DFT results

| Formula | Symmetry | System | Theory | Energy of cleavage [J m⁻²] |
|---|---|---|---|---|
| titanium(II) bromide | C2/m | 2D slab, 1 ML | CHGNet 0.3.0+D3(BJ) (machine-learned potential) | 0.4 |